formula, space group, functional, L* (CIELAB colour), colour parameter a*, b* coordinate in CIELAB colour space, C* value in CIELAB color space
Cu2ScSb2O4Se2, I4/mmm, r2SCAN+rVV10, 62, 1, 1, 2